Computed values

We ran PBE on rock-salt ZrO and found that its cell volume is 98.00 Å³ and its number of atoms in the cell is 8. We ran r2SCAN+rVV10 on Pd$_{3}$Tl (Pm$\bar{3}$m) and found that its unit cell volume (4 atoms) is 65.20 Å³. When Cr$_{2}$GeC (Cmcm) is calculated with r2SCAN, the volume of the unit cell is 192.6 Å³ and the number of atoms in the cell is 16. When tetragonal BiOI (P4/nmm) is calculated with PBE+D3, the cell volume (6 atoms) is 146.3 Å³. When Ruddlesden–Popper Sr$_{3}$Ti$_{2}$O$_{7}$ is calculated with vdW-DF-cx, the cell volume V (24 atoms) is 307.2 Å³. We ran PBEsol on 3R-YCuO$_{2}$ and found that its unit cell volume (hexagonal axes) is 180.6 Å³ and its number of atoms in the cell is 12. When Sr$_{2}$Ag$_{4}$GeSb$_{3}$ (P$\bar{4}$m2) is calculated with r2SCAN+rVV10, the conventional cell volume is 246.1 Å³, the number of atoms in the cell is 10 and the volume per atom is 24.61 Å³. When LiBi (P4/mmm) is calculated with PET-OMAD-S (machine-learned potential), the unit-cell volume (2 atoms) is 46.18 Å³ and the volume per atom is 23.09 Å³. When Cu$_{2}$CdGeSe$_{3}$Te (Cm) is calculated with r2SCAN, the volume of the unit cell (Z = 2) is 390.7 Å³. We ran PBEsol on Mn$_{8}$Cr (I4/mmm) and found that its volume of the unit cell is 190.1 Å³ and its number of atoms in the cell is 18. When KBaAs (F-43m) is calculated with WC, the conventional cell volume (Z = 4) is 461.4 Å³. We ran r2SCAN+rVV10 on Ru2InSb5 (C2/m) and found that its cell volume is 815.0 Å³, its number of formula units Z is 4 and its volume per atom is 25.47 Å³. We ran MACE-MPA-0+D3(BJ) (machine-learned potential) on IrRh$_{2}$P$_{3}$I$_{5}$Cl (Cm) and found that its volume of the conventional unit cell (Z = 2) is 601.4 Å³. When TaClF$_{8}$ (Pcca) is calculated with r2SCAN+rVV10, the conventional cell volume (40 atoms) is 576.4 Å³. We ran PBEsol on Ta (Im-3m) and found that its volume of the conventional unit cell is 35.30 Å³ and its number of atoms in the cell is 2. When MnPtAuZn (I-4m2) is calculated with r2SCAN, the volume of the unit cell is 122.1 Å³ and the number of atoms in the cell is 8. When Au (Im$\bar{3}$m) is calculated with r2SCAN, the cell volume V is 35.24 Å³, the number of atoms in the cell is 2 and the volume per atom is 17.62 Å³. When LuCo5Pt4 (I4/mmm) is calculated with r2SCAN, the unit cell volume (Z = 4) is 550.8 Å³. When LaCu$_{2}$Al$_{2}$ (I4/mmm) is calculated with r2SCAN, the unit cell volume is 186.4 Å³ and the number of atoms in the cell is 10. When K2CrVN4 (I-4) is calculated with r2SCAN, the volume of the unit cell (16 atoms) is 252.6 Å³. We ran SevenNet-0 (machine-learned potential) on ordered CoBr$_{1.5}$I$_{0.5}$ (P$\bar{6}$m2) and found that its unit cell volume is 169.7 Å³ and its number of atoms in the cell is 6. We ran r2SCAN on hcp Mg (P6$_{3}$/mmc) and found that its volume of the unit cell (2 atoms) is 44.81 Å³. We ran r2SCAN+rVV10 on GeIn$_{4}$STe$_{6}$ (P$\bar{3}$m1) and found that its cell volume is 353.7 Å³ and its number of formula units Z is 1. We ran PBE on LaAsO4 (Cmc21) and found that its unit cell volume is 310.1 Å³ and its number of formula units Z is 4. When NaAlSi (P$\bar{6}$m2) is calculated with optB88-vdW, the volume of the unit cell is 72.38 Å³ and the number of atoms in the cell is 3. When CoPtCu5 (Cm) is calculated with PBEsol, the unit-cell volume is 167.4 Å³ and the number of formula units Z is 2. We ran r2SCAN on BaCdS2 (P3m1) and found that its unit-cell volume is 119.3 Å³, its number of formula units Z is 1 and its volume per atom is 29.83 Å³. When Ta$_{6}$Ga$_{2}$CN (Fm$\bar{3}$m) is calculated with r2SCAN, the conventional cell volume (Z = 4) is 609.6 Å³. We ran r2SCAN on Mg7Ag2Ga (P3m1) and found that its unit-cell volume (Z = 1) is 214.0 Å³. We ran r2SCAN+rVV10 on RuTeSe (Pmn2$_{1}$) and found that its unit cell volume is 123.4 Å³ and its number of atoms in the cell is 6. When wurtzite-stannite Cu2CdGeS4 (Pmn21) is calculated with MACE-MPA-0+D3(BJ) (machine-learned potential), the volume of the conventional unit cell (Z = 2) is 312.6 Å³. When Si$_{5}$Ge$_{6}$C (P3m1) is calculated with r2SCAN, the unit cell volume is 238.5 Å³, the number of atoms in the cell is 12 and the volume per atom is 19.88 Å³.